Simulation summary

| Crystal | Symmetry | Functional | Remark | Result | experimental value |
|---|---|---|---|---|---|
| Ag3Ga2P3 | Pm | r2SCAN+rVV10 | - | ρ 6.13 g/cc; formation energy with respect to competing phases 62 meV atom⁻¹; cohesive energy per atom 3.48 eV per atom; Fermi-level density of states 0.14 per eV per atom | - |
| GeSi35C36 | P3m1 | DFT-r2SCAN | - | ρ 3.31 g/cc; formation energy with respect to competing phases 12 meV atom⁻¹; cohesive energy per atom 6.41 eV per atom | - |
| Cs3BiO3 | P213 | r2SCAN+rVV10 | - | ρ 5.73 g/cc; formation energy with respect to competing phases -106 meV atom⁻¹; cohesive energy per atom 3.46 eV per atom | - |
| Sr4Zn | I4/mmm | DFT-r2SCAN | - | ρ 3.09 g/cc; cohesive energy per atom 1.79 eV per atom; Fermi-level density of states 0.92 per eV per atom | - |
| HfPdCuIn | F-43m | DFT-PBEsol | - | ρ 11.63 g/cc; formation energy with respect to competing phases -2 meV atom⁻¹; Fermi-level density of states 0.38 per eV per atom | - |
| Ba5Y3Zn3TaO15 | P63mc | DFT-r2SCAN | - | ρ 6.48 g/cc; cohesive energy per atom 5.82 eV per atom | - |
| GaAl2N3 | Cm | r2SCAN+rVV10 | - | ρ 4.29 g/cc; formation energy with respect to competing phases 6 meV atom⁻¹; cohesive energy per atom 5.50 eV per atom | - |
| BaRh6B4 | P6/mmm | DFT-r2SCAN | - | ρ 8.38 g/cc; formation energy with respect to competing phases 56 meV atom⁻¹; cohesive energy per atom 5.83 eV per atom; Fermi-level density of states 0.26 per eV per atom | - |
| Mo2SiAs | P-6m2 | DFT-PBEsol | - | ρ 8.08 g/cc; formation energy with respect to competing phases 88 meV atom⁻¹; Fermi-level density of states 0.50 per eV per atom | - |
| SbAsSe3 | Pnma | r2SCAN+rVV10 | - | ρ 5.46 g/cc; formation energy with respect to competing phases 25 meV atom⁻¹; cohesive energy per atom 2.98 eV per atom | - |
| ScSiS3 | P-31m | DFT-r2SCAN | - | ρ 2.50 g/cc; formation energy with respect to competing phases 50 meV atom⁻¹; cohesive energy per atom 4.90 eV per atom | - |
| La3NiAu | C2/m | DFT-r2SCAN | - | ρ 7.92 g/cc | - |
| Cu2NiWO5 | C2 | r2SCAN+U | - | ρ 6.59 g/cc; formation energy with respect to competing phases 120 meV atom⁻¹ | - |
| V11MnCN5H2 | Cm | DFT-r2SCAN | - | ρ 6.12 g/cc; cohesive energy per atom 5.40 eV per atom; Fermi-level density of states 0.481 per eV per atom | - |
| V2Si2O7 | P-1 | r2SCAN+rVV10 | - | ρ 3.81 g/cc; formation energy with respect to competing phases 56 meV atom⁻¹; cohesive energy per atom 6.43 eV per atom | - |
| melt-quenched amorphous SbSeS (atomic ratio Sb:Se:S = 30:41:29) | - | r2SCAN+rVV10 | a learned potential made the glass | mass density 4.52 g/cc | - |
| NaSmUO5 | P21/c | DFT-r2SCAN | - | ρ 6.97 g/cc | - |
| melt-quenched amorphous Zn30.9Ga10.9Ge3.6O54.5 | - | r2SCAN+rVV10 | a learned potential made the glass | mass density 5.233 g/cc; Young's modulus 90.7 GPa; average coordination number of the cations 4.28; avg. bond length 1.944 Å; formation energy per atom (E_form) -1.69 eV per atom | - |
| Li2MgSc4Ge2Si6O24 | P-1 | DFT-r2SCAN | - | ρ 3.28 g/cc; formation energy with respect to competing phases 45 meV atom⁻¹; cohesive energy per atom 6.20 eV per atom | - |
| Ho2NiSi3 | P6/mmm | DFT-r2SCAN | - | ρ 7.24 g/cc; formation energy with respect to competing phases -16 meV atom⁻¹; Fermi-level density of states 0.35 per eV per atom | - |
| Ta5Ga2As | Fmmm | r2SCAN+rVV10 | - | ρ 14.21 g/cc; formation energy with respect to competing phases 12 meV atom⁻¹; cohesive energy per atom 6.71 eV per atom; Fermi-level density of states 0.56 per eV per atom | - |
| SiO2 | P6222 | DFT-r2SCAN | - | ρ 2.44 g/cc; formation energy with respect to competing phases 10 meV atom⁻¹; cohesive energy per atom 6.46 eV per atom | density 2.52 g/cm³ (high-temperature quartz, high-temperature form), cohesive energy 1859 kJ/mol, or 6.422 eV per atom (β-quartz, 873 K, enthalpy of atomisation from thermochemical data) |
| Sc2Ti2O7 | C2/m | DFT-r2SCAN | - | ρ 3.66 g/cc; cohesive energy per atom 6.93 eV per atom | - |
| BaInNb2N5 | P63/mmc | DFT-r2SCAN | - | ρ 5.94 g/cc; formation energy with respect to competing phases 261 meV atom⁻¹; cohesive energy per atom 5.27 eV per atom | - |
| Na2Ni7O14 | P-1 | r2SCAN+U | - | ρ 4.23 g/cc; formation energy with respect to competing phases 47 meV atom⁻¹ | - |
| MnRh2B | Pnma | DFT-r2SCAN | - | ρ 9.29 g/cc; cohesive energy per atom 5.50 eV per atom; Fermi-level density of states 0.367 per eV per atom | - |
| La3Nb2N5Se2 | I4/mmm | DFT-r2SCAN | - | ρ 6.76 g/cc | - |
| Mn2Cu | Immm | DFT-r2SCAN | - | ρ 7.17 g/cc; formation energy with respect to competing phases 90 meV atom⁻¹; cohesive energy per atom 3.48 eV per atom; Fermi-level density of states 0.40 per eV per atom | - |
| AuGaHfO3 | P21/c | r2SCAN+rVV10 | - | ρ 10.36 g/cc; formation energy with respect to competing phases 80 meV atom⁻¹; cohesive energy per atom 6.15 eV per atom | - |
| KSr5Mn6O18 | P63/mcm | DFT-r2SCAN | - | ρ 5.21 g/cc; formation energy with respect to competing phases 31 meV atom⁻¹; cohesive energy per atom 5.15 eV per atom; Fermi-level density of states 0.44 per eV per atom | - |
| TiNi4PtAl2 | I4/mmm | DFT-r2SCAN | - | ρ 9.04 g/cc; formation energy with respect to competing phases 31 meV atom⁻¹; cohesive energy per atom 5.17 eV per atom; Fermi-level density of states 0.37 per eV per atom | - |
| TaRuSe4 | Pmn21 | r2SCAN+rVV10 | - | ρ 7.68 g/cc | - |